First-principles data

Compound; Symmetry; Theory; Remark; Result
PtIr; R-3m, no. 166; CHGNet 0.3.0 (machine-learned potential); -; cell volume (hexagonal axes, 6 atoms) 90.61 Å³
Nb2Se2S; P2_1/m, no. 11; r2SCAN+rVV10; -; "cell volume 192.8 Å³; number of atoms in the cell 10"
BaLaAl2O6; P4/mmm, no. 123; r2SCAN meta-GGA; -; "cell volume 114.1 Å³; number of atoms in the cell 10"
LiCuB2C2; Imm2, no. 44; PET-OMAD-S (machine-learned potential); -; "cell volume 194.5 Å³; number of formula units Z 4"
alpha-manganous sulfide; Fm-3m, no. 225; HSE06 hybrid DFT; -; "cell volume 141.1 Å³; number of formula units Z 4; volume per atom 17.64 Å³"
GdYN2; P4/mmm, no. 123; MACE-MPA-0 (machine-learned potential); -; "cell volume 60.80 Å³; number of atoms in the cell 4; volume per atom 15.20 Å³"
B2S3; P21/c; r2SCAN+rVV10; -; cell volume (40 atoms) 787.6 Å³
Ni3Al2Se6; P-3m1, no. 164; r2SCAN+rVV10; -; "cell volume (11 atoms) 220.4 Å³; volume per atom 20.04 Å³"
Ni5Mg4Ga; P4/m, no. 83; DFT (PBE); -; "cell volume 138.3 Å³; number of formula units Z 1; volume per atom 13.83 Å³"
Lu3YO6; R3, no. 146; r2SCAN meta-GGA; -; "cell volume (hexagonal axes) 414.6 Å³; number of formula units Z 3; volume per atom 13.82 Å³"
magnesium dioxide; Cmcm, no. 63; MACE-MPA-0+D3(BJ) (machine-learned potential); -; "cell volume 124.7 Å³; number of atoms in the cell 12"
epsilon-titanium(II) hydride; -; DFT (PBEsol); -; cell volume (Z = 2) 41.75 Å³
ditantalum pentoxide; C2/m, no. 12; r2SCAN meta-GGA; doubtful: it relaxed to a cell whose proportions differ from the given one's by over 8%; cell volume (14 atoms) 244.8 Å³
BaInF5; C2/c, no. 15; r2SCAN meta-GGA; -; cell volume (Z = 4) 555.8 Å³
BaTl2Te4; Cccm, no. 66; HSE06 hybrid DFT; -; "cell volume 1105 Å³; number of formula units Z 4"
SmBiB2O6; P-1, no. 2; r2SCAN meta-GGA; -; "cell volume (30 atoms) 353.4 Å³; volume per atom 11.78 Å³"
hexagonal tungsten monocarbide; -; r2SCAN meta-GGA; -; cell volume (2 atoms) 20.90 Å³
TaW3Ni2; Cmmm; DFT (PBEsol); -; cell volume (12 atoms) 170.6 Å³
MnFe2S4; Pmn21; r2SCAN meta-GGA; -; "cell volume 297.6 Å³; number of atoms in the cell 14"
Cs4Np3VS8; R-3m; r2SCAN+rVV10; -; "cell volume (hexagonal axes) 1361 Å³; number of atoms in the cell 48; volume per atom 28.36 Å³"
rock-salt cerium monoantimonide; -; r2SCAN meta-GGA; -; cell volume (8 atoms) 273.3 Å³
LuNaSSe; R-3m; DFT (PBEsol); -; cell volume (hexagonal axes, 24 atoms) 554.6 Å³
Mn3Ge; Pm-3m, no. 221; PET-OMat-S (machine-learned potential); -; "cell volume 48.87 Å³; number of formula units Z 1; volume per atom 12.22 Å³"
Pd5In; Cmmm, no. 65; r2SCAN meta-GGA; -; cell volume (12 atoms) 187.9 Å³